orthorhombic Fe1 Mn2 Sn1 (Imm2, #44) | r²SCAN | log moment slope with log volume: 0.76 | hydrostatic bulk modulus: 90.6 GPa
orthorhombic strontium stannate (Imma, #74), Al at the Sn position | HSE (remark: The perfect crystal gains by a distortion that a defect or a carrier set off in another calculation, so it is probably unstable at 0 K, and these numbers are for the undistorted form) | transition level above valence band (+1/-1): 1.00 eV | transition level below conduction band (+1/-1): 2.47 eV